First-principles data

1. Te2SO7 in Pmn21, #31: r2SCAN+rVV10 shifted to the HSE06 gap onset of direct absorption at 1 per μm 4.60 eV, theoretical onset above band gap 0.15 eV, onset of direct absorption at 10 per μm 4.84 eV, direct absorption at 589 nm 0.00 per μm, efficiency of an ideal solar cell 0.5 μm thick by direct absorption 0.0 %
2. β-Si3N4, N vacancy (V_{N}), crystallographic site 2c: x/a = 1/3, y/b = 2/3, z/c = 0.25: r2SCAN with HSE06 band edges (remark: further charges may be stable) transition level above valence band (+1/0) 2.87 eV, transition level below conduction band (+1/0) 2.90 eV, transition level above valence band (0/-1) 3.34 eV, transition level below conduction band (0/-1) 2.43 eV, transition level above valence band (-1/-2) 5.32 eV, transition level below conduction band (-1/-2) 0.45 eV
3. BTe3O3F15 in P63/m, #176, -3% isotropic strain within the (0001) plane: r2SCAN+D3(BJ) mean electron effective mass 1.06 m_e
4. C17H15BrF3NO3 in P21, #4: r2SCAN+rVV10 theoretical least direct gap 2.89 eV
5. Sr3Ga2S6 in C2/c: r²SCAN mean Bader basin volume (Sr) 19.7 Å³, mean Bader basin volume (Ga) 11.8 Å³, mean Bader basin volume (S) 31.6 Å³
6. YFe5Al in Pnma, #62: r²SCAN field gradient Vzz (Y) 1.81 ×10²¹ V/m², field gradient's asymmetry (Y) 0.71, field gradient Vzz (Al) 0.91 ×10²¹ V/m², field gradient's asymmetry (Al) 0.85, quadrupole coupling size (Al) 3.21 MHz, highest NQR line (Al) 0.870 MHz
7. Pb3CdSe4 in I4/mmm: HSE06 theoretical band gap 0.48 eV
8. ordered SrPb2Sb1.5As0.5 in Cm, #8: LDA (remark: doubtful: it includes the strain energy of another functional's geometry) formation energy -0.44 eV/atom
9. MgRuO4 in P2/c, #13: GW (G0W0@r2SCAN+U) quasiparticle weight at valence top 0.67, quasiparticle weight at conduction bottom 0.68
10. CaZrO3 in Cmcm, #63: r²SCAN hole mass (along c) 0.61 m_e, hole mass (along a) 1.6 m_e, hole mass (along b) 3.7 m_e
11. marcasite FeS2 in Pnnm, neutral S vacancy, S-rich: r²SCAN unrelaxed formation energy 3.57 eV, change of net moment 0.0 μB
12. Y4S3O4 in Amm2, #38, at a pressure of 1.5 GPa: PBEsol hole mass (harmonic mean over directions) 0.880 m_e
13. YRhB2O6 in P-1, #2: r²SCAN theoretical band gap 1.95 eV
14. Y2SeF4 in R-3m, #166: r²SCAN electron density of states mass 0.53 m_e, effective density of conduction states at 300 K 9.7e+18 per cm³, distance to the next conduction band 0.26 eV, hole mass 1.1 m_e, hole density of states mass 4.1 m_e, effective density of valence states at 300 K 2.1e+20 per cm³
15. Y2RuIrIn in Imm2, #44: r²SCAN resistivity times mean free path along worst axis 21.6 ×10⁻¹⁶ Ω m²
16. Ba2TaWO6 in Fm-3m: r2SCAN+U mean phonon frequency (Ba) 108 cm-1, mean phonon frequency (Ta) 187 cm-1, mean phonon frequency (W) 174 cm-1, mean phonon frequency (O) 408 cm-1
17. KAg4F7 in Cm: r²SCAN distance to the next valence band of its spin 0.00 eV
18. RbNa2B6O10Cl in P212121: r²SCAN quadrupole coupling size (Cl) 2.28 MHz, highest NQR line (Cl) 1.23 MHz
19. CaInAl in P-6m2, #187: r²SCAN theoretical band gap 0.00 eV
20. WHfS3Se in P3m1, #156: MS2 (remark: doubtful: it includes the strain energy of another functional's geometry) formation energy -0.94 eV/atom
21. CaZn2Sb2 in P-3m1: r2SCAN+rVV10 bulk modulus 53 GPa
22. Ag2SnSbSe4 in I4/mmm, #139: r2SCAN+rVV10 mean Bader basin volume (Ag) 19.2 Å³, mean Bader basin volume (Sn) 20.5 Å³, mean Bader basin volume (Sb) 21.9 Å³, mean Bader basin volume (Se) 26.0 Å³
23. Rb2Pt3S4 in Fmmm, #69, neutral H in an interstitial position (H_{i}), 36 atoms/cell: AM05 net spin moment of the cell 1 μB, largest spin moment on one atom 0.333 μB
24. orthorhombic SrCO3(101)/monoclinic La2SiO5(100) stack: r2SCAN+rVV10 work of separation 1.04 J/m², shortest distance across 2.43 Å, interface dipole 0.19 eV